Simulation summary

TiCoSr<sub>4</sub>O<sub>8</sub> [Cmmm, orthorhombic] / r2SCAN+U / formation enthalpy -2.83 eV atom⁻¹
TaHf<sub>7</sub>O<sub>16</sub> [P1, triclinic] / DFT (r2SCAN) / formation enthalpy -3.63 eV atom⁻¹
MnCeCl<sub>6</sub> [C2/m, monoclinic] / r2SCAN+U+rVV10 / formation enthalpy -1.95 eV atom⁻¹
GaHgRbF<sub>6</sub> [P312, trigonal] / DFT (r2SCAN) / formation enthalpy -2.52 eV atom⁻¹
PbCu2SiS4 [P3221] / DFT (r2SCAN) / formation enthalpy -0.58 eV atom⁻¹
Sn<sub>3</sub>Pt<sub>2</sub>RuLa<sub>3</sub> [P-62m, hexagonal] / DFT (r2SCAN) / formation enthalpy -1.01 eV atom⁻¹
SnPdRh<sub>2</sub> [I4/mmm, tetragonal] / PET-OMAD-S (machine-learned potential) / formation enthalpy -0.31 eV atom⁻¹
FeMnI<sub>6</sub> [C2/m, monoclinic] / r2SCAN+U+rVV10 / formation enthalpy -0.36 eV atom⁻¹
ZrScN<sub>2</sub> [P4/mmm, tetragonal] / DFT (r2SCAN) / formation enthalpy -2.11 eV atom⁻¹
VIr [Cmmm] / DFT (r2SCAN) / formation enthalpy -0.58 eV atom⁻¹
Pt<sub>9</sub>Cr<sub>2</sub>Ge [P4/mmm, tetragonal] / DFT (r2SCAN) / formation enthalpy -0.29 eV atom⁻¹
Ta<sub>2</sub>CaLiO<sub>4</sub>F [P-6c2, hexagonal] / DFT (r2SCAN) / formation enthalpy -2.89 eV atom⁻¹
β-AlAu<sub>2</sub> / DFT (r2SCAN) / formation enthalpy -0.32 eV atom⁻¹ [measured: AlAu2 (phase not stated): formation enthalpy = -25 kcal/mol (298 K)]
As<sub>3</sub>Se<sub>2</sub> [R-3m, rhombohedral] / r2SCAN+rVV10 / formation enthalpy -0.02 eV atom⁻¹
Bi<sub>2</sub>SrO<sub>4</sub> [C2/m, monoclinic] / LAK (remark: doubtful: it includes the strain energy of another functional's geometry) / formation enthalpy -1.89 eV atom⁻¹
NiFe<sub>3</sub>PdCr [R3m, rhombohedral] / PET-OMat-S (machine-learned potential) / formation enthalpy 0.04 eV atom⁻¹